Simulation summary

compound  symmetry  theory  remark  total magnetic moment [μB/formula unit]
BiLiO6Te  R3  optB86b-vdW  -  0.00
Al3Co8Fe4Si  Pm-3m  PBEsol  another spin order may be lower  20.38
Cl3CrK  Cc  r²SCAN+U+rVV10  -  0.00
Bi2FeO5  P-1  r²SCAN+U+rVV10  -  0.00
Mg3Pd2Pt  Cmmm  r²SCAN  -  0.00
PdF2-type cobalt difluoride  -  r²SCAN+U  -  0.00
ClIOSn2  Cmme  r²SCAN+rVV10  -  0.00
YTiP  Pnma  r²SCAN  -  0.00
AlAu6Si  P2_1  r²SCAN  -  0.00
Au2Ba3Bi2Ca  P4_2/mcm  r²SCAN+rVV10  -  0.00
6H-rubidium trichloromanganate  -  r²SCAN+U+rVV10  -  0.00
Bi2Pt3S2  I2_13  PBE  -  0.00
OZr3  P6_222  PBEsol  -  0.00
AuCoLa2N  P4/mmm  r²SCAN  -  0.00
Ba2IO3Sc  P4/nmm  r²SCAN+rVV10  -  0.00
RbSn2MoF8  P-1  r²SCAN+U  -  0.00
Ca3In4O9  Cmm2  HSE06  -  0.00
S8Ti3V  R-3m  r²SCAN+rVV10  -  0.00
EuKS4Si  P2_1  LDA  in its own antiferromagnetic order  0.00
EuLaPt2Zn2  P-3m1  PBEsol+U  another spin order may be lower  7.23
CoGa2Ni  P4/mmm  LDA  -  0.51
NdCoAl4  Pmma  r²SCAN  4f moments left out  0.00
Nb2O5Sr2  P4/mmm  r²SCAN  -  0.00
Ga2MnP4Zn2  Cm  r²SCAN+rVV10  -  0.00